pyrochlore Yb2V2O7; HSE06 hybrid DFT; calculated least direct gap: 2.40 eV
La3 O9 Re2 (#2); r2SCAN meta-GGA; energy above hull: 0.0 meV/atom; cohesive energy: 6.64 eV/atom; density: 7.95 g/cm³; formation energy with spin-orbit coupling: -2.887 eV/atom
Ag2 Al1 Ga1 O4 (#166), 1:1 superlattice; r2SCAN+D3(BJ) (remark: doubtful); hole mass (harmonic mean over directions): 0.773 m_e
Cd1 K3 Np2 O9 (#156); r2SCAN+U; volume: 15.3 Å³/atom
Cd1 Rb1 Se3 Sm1 (#63); r2SCAN+rVV10; volume: 30.1 Å³/atom
Hf1 N5 Ni1 Y3 (#8); r2SCAN meta-GGA; calculated band gap: 0.74 eV
C2H5NaO6P2Zn (#14); r2SCAN+rVV10; elastic constant (C11): 85.3 GPa; elastic constant (C12): 21.6 GPa; elastic constant (C13): 22.1 GPa; elastic constant (C22): 59.4 GPa; elastic constant (C23): 25.8 GPa; elastic constant (C33): 52.9 GPa
SrAg2Ga3 (P6/mmm); TPSS (remark: doubtful: it includes the strain energy of another functional's geometry); formation energy: -0.30 eV/atom
NiAs-type TiAs (P63/mmc), at 8 GPa; GGA-PBEsol; density of states within about 0.2 eV of the Fermi level: 0.773 states/eV per atom; mean Fermi velocity: 3.164 10⁵ m/s; Drude plasma energy (mean over directions): 3.639 eV; Drude plasma energy (in the basal plane): 3.230 eV; Drude plasma energy (along c): 4.343 eV; resistivity times mean free path, ρλ (mean over directions): 12.47 10⁻¹⁶ Ω m²
F6 Hg1 Mg1 Rb2 (#225); vdW-DF-cx; shear modulus (Hill average): 26.11 GPa; Young's modulus (Hill average): 68.33 GPa; elastic constant C11: 111.6 GPa; elastic constant C12: 33.52 GPa; elastic constant C44: 19.83 GPa
Cl6 Pu1 Tl2 (#12); r2SCAN+U; sizes of spin moments (with spin-orbit coupling, Pu): 3.68 μB; net spin moment (with spin-orbit coupling): 3.85 μB per formula unit
Al1 Ni2 W1 (#123); GGA-PBEsol; volume: 12.3 Å³/atom
BaPuO4(OH)·H2O (#2); r2SCAN+U; energy above hull: 18 meV/atom; density: 5.60 g/cm³
In2 Nb1 Ti3 (#65); r2SCAN meta-GGA; reflectance (450 nm): 51 %; reflectance (550 nm): 55 %; reflectance (633 nm): 57 %; reflectance (650 nm): 58 %
B8 Ba4 Br2 I1 Na1 O18 Y2 (#102); r2SCAN meta-GGA; formation energy: -2.87 eV/atom
Mn2GaN (C2/m); r2SCAN meta-GGA; permittivity at 633 nm (ε1): -3.4; permittivity at 633 nm (ε2): 20
Ir1 Ni6 V2 (#12); r2SCAN meta-GGA; states at Fermi level with spin-orbit coupling: 0.96 per eV per atom; cohesive energy with spin-orbit coupling: 5.00 eV/atom
BaMgF4 (Cmc21), electrons; r2SCAN + SOC; Seebeck coefficient at 300 K (doping 1e+18 per cm³): -414 μV/K; Seebeck coefficient at 300 K (doping 1e+19 per cm³): -223 μV/K; Seebeck coefficient at 300 K (doping 1e+20 per cm³): -74 μV/K
Cd9 O2 S7 (#115); r2SCAN+rVV10; volume: 22.6 Å³/atom
In3 Ru1 (#136), +2% biaxial strain parallel to (110), zero out-of-plane strain; r2SCAN meta-GGA; mean distance to the nearest neighbour: 2.701 Å; shortest distance from Ru to its first shell of neighbours: 2.655 Å; longest distance from Ru to its first shell of neighbours: 3.179 Å
Bi2O3 (Pbcn); r2SCAN+rVV10; mean electron effective mass: 0.90 m_e
Ni2Ge (dinickel germanide) (#194), uniaxial strain ε = -1.6% along [11-20]; GGA-PBEsol; volume: 11.4 Å³/atom
Cu2CdGeS4 (I-42m); HSE06 + SOC; undoped Seebeck coefficient (900 K): -520 μV/K
Bi3MnO6 (Cmc21); r2SCAN+U; effective density of valence states at 300 K: 5.8e+19 per cm³; distance to the next valence band of its spin: 0.03 eV; distance to the valence top of the other spin: 0.55 eV